Simulation summary

| Crystal | Space group | Functional | Maximum thickness-shear electromechanical coupling coefficient k² [%] | Largest effective e_31 of a substrate-clamped film [C/m²] | Energy harvesting figure of merit in the optimum orientation [GPa] |
|---|---|---|---|---|---|
| VBaS3 | Cc, no. 9 | r²SCAN and HSE06 | 3.8 | 0.40 | 1.3 |
| wurtz-kesterite FeAg2SiS4 | - | r²SCAN and HSE06 | 3.7 | 0.40 | 2.2 |
| Zn4CdO5 | I-4m2, no. 119 | DFT-r2SCAN | 20.0 | 1.21 | 15.1 |
| BaCaGa4O8 | Imm2 | DFT-r2SCAN | 5.7 | 0.69 | 4.4 |